First-principles data

Task: estimate the DFT (r2SCAN) result for MgZrNiZn (F-43m).
Answer: mean Bader effective charge QB of Mg 1.56 e, mean Bader effective charge QB of Zr 1.28 e, mean Bader effective charge QB of Ni -1.67 e and mean Bader effective charge QB of Zn -1.17 e

Q: What does r²SCAN+U give for Ba₄Fe₂PtO₁₀ (#64)?
A: The principal EFG component Vzz at the Fe site is -2.51 ×10²¹ V/m² and the ηQ(Fe) is 0.21.

Task: estimate the DFT (r2SCAN) result for Cu₂ScGaS₄ (#82).
Answer: G-modulus 23 GPa and tensile modulus 63 GPa

Task: estimate the r²SCAN+rVV10 result for Pb₂Bi₂Se₅ (#164).
Answer: first moment of the normalized lead partial phonon density of states 61 cm⁻¹, first moment of the normalized bismuth partial phonon density of states 71 cm⁻¹ and first moment of the normalized selenium partial phonon density of states 117 cm⁻¹

Q: What does DFT (PBEsol) give for KLi₂SbS₄ (#121)?
A: The electron effective mass is 0.63 m0.

Task: estimate the r²SCAN+U result for Na₃Ag₃MnCl₈ (#166).
Answer: energy above hull (E_hull) 8 meV atom⁻¹ and theoretical density 3.53 g/cm³

Task: estimate the DFT (r2SCAN) result for ZrNiGe(101) surface (#62) (treated as non-magnetic).
Answer: γ_surf 1.88 J/m2

Q: What does r²SCAN+rVV10 with HSE06 band edges give for an Ir₂P(110)/Tl₂BeF₄(001) Schottky contact (remark: this method failed a lab check: a barrier's change between two metals on one substrate)?
A: The n-type Schottky barrier is 2.18 eV and the p-type Schottky barrier is 2.89 eV.

Q: What does DFT (r2SCAN) give for Mg₂Cd₃S₅ (#160) (biaxial ε∥ = +1.5%, (0001) plane)?
A: The ε⊥ (normal to the (0001) plane) is -1.263 %.

Task: estimate the r²SCAN+rVV10 result for the Na(110)/MnP-structured NiSi(210) interface.
Answer: ideal work of separation 1.66 J/m2, work of adhesion Wad (at most 2γ_metal) 0.53 J/m2, equilibrium contact angle 0 degrees and interlayer distance at the interface 1.73 angstrom

Task: estimate the r²SCAN + spin-orbit coupling result for NiPdAg (#129).
Answer: spin-only magnetisation 0.26 T

Task: estimate the r²SCAN+rVV10 result for AuSO4 (P-1) (remark: without LO-TO splitting).
Answer: highest Γ-point phonon frequency 1281 cm⁻¹

Task: estimate the HSE06+D3 result for γ′-GaSe.
Answer: theoretical energy gap 1.76 eV
Experimentally, GaSe (layered) has a band gap of 2.05 eV (300 K, direct).

Task: estimate the r²SCAN shifted to the HSE06 gap + spin-orbit coupling result for BaPb₃Te₄ (#65).
Answer: theoretical blueshift of the absorption onset from the bandgap 0.19 eV, direct optical absorption onset E_onset at 10 μm⁻¹ 1.28 eV, direct contribution to the absorption coefficient at 589 nm 65 per μm and maximum theoretical PV efficiency for a 0.5-micrometer-thick absorber (direct absorption only) 12.7 %

Task: estimate the DFT (r2SCAN) result for Sc₆CO₅ (#12).
Answer: principal EFG component Vzz at the C site 0.02 ×10²¹ V/m²

Q: What does DFT (r2SCAN) give for Ca₃NiIn₃Sn₂ (#189)?
A: The Ni 3d PDOS per atom integrated over occupied states is 9.0, the centre of gravity of the occupied Ni 3d states with respect to the Fermi energy is -1.32 eV, the In 5s PDOS per atom integrated over occupied states is 1.2, the centre of gravity of the occupied In 5s states with respect to the Fermi energy is -5.55 eV, the In 5p PDOS per atom integrated over occupied states is 2.5 and the centre of gravity of the occupied In 5p states with respect to the Fermi energy is -2.69 eV.